Task: estimate the DFT (PBEsol) result for ZnCo<sub>3</sub> in P-6m2, hexagonal.
Answer: cell volume V (Z = 1) 43.61 Å³

Task: estimate the DFT (PBEsol) result for Al<sub>6</sub>Ga<sub>11</sub>Cu<sub>34</sub> in R3m, rhombohedral.
Answer: cell volume V (hexagonal axes) 1917 Å³, number of formula units Z 3 and volume per atom 12.53 Å³

Task: estimate the DFT-LDA result for TaSi<sub>2</sub>C<sub>3</sub> in I-4m2, tetragonal.
Answer: cell volume V 137.2 Å³, number of atoms in the cell 12 and volume per atom 11.44 Å³

Q: What does r2SCAN meta-GGA give for In3ScN4 in Pc?
A: The cell volume V is 245.6 Å³ and the number of formula units Z is 2.

Task: estimate the DFT (PBEsol) result for CoFeB<sub>2</sub> in Amm2, orthorhombic.
Answer: cell volume V (8 atoms) 61.62 Å³

Task: estimate the HSE06+D3 result for SnNiGe<sub>2</sub>As<sub>4</sub> in I-42m, tetragonal.
Answer: cell volume V (16 atoms) 354.7 Å³ and volume per atom 22.17 Å³

Task: estimate the HSEsol result for Ga<sub>2</sub>AuRhLa in P4/nmm, tetragonal.
Answer: cell volume V (10 atoms) 194.3 Å³

Q: What does r2SCAN meta-GGA give for Si<sub>2</sub>N<sub>2</sub>O in Imm2, orthorhombic?
A: The cell volume V is 119.7 Å³, the number of formula units Z is 2 and the volume per atom is 11.97 Å³.